[r2SCAN] CaTa2O6 (space group P-31m): volumetric mass density = 6.91 g/cm3, decomposition energy (negative if stable) = 46 meV per atom, E_coh = 7.14 eV/atom
[r2SCAN] AgPt(CN)3 (space group Cc): computed Eg^dir = 1.76 eV
[LDA (VWN)] TaS2, sheet, two layers, turned 180°, S over a hollow: D(E) averaged from about 0.2 eV below to about 0.2 eV above EF = 0.746 states/eV per atom
[r2SCAN+rVV10] K4 P2 Pd1 S8 (space group P1̄, triclinic): exothermicity of the O₂ uptake reaction = 5.41 eV per molecule, first-step O₂ uptake by mass = 8.3 %